Simulation summary

| Crystal | Symmetry | Functional | Eg (r2SCAN+SOC) [eV] |
|---|---|---|---|
| BiCuHgS3 | Pc, #7 | r²SCAN with spin-orbit coupling | 0.33 |
| barium zirconium selenide (BaZrSe3) | R-3, #148 | r²SCAN with spin-orbit coupling | 2.06 |